Computed values

BaGa2Ge2O8 [P2_1/c]; PBE0; volume of the unit cell (Z = 4): 825.8 Å³
CdZn2Se3 [P3m1]; SevenNet-l3i5 (machine-learned potential); volume of the unit cell: 154.0 Å³; number of formula units Z: 1; volume per atom: 25.67 Å³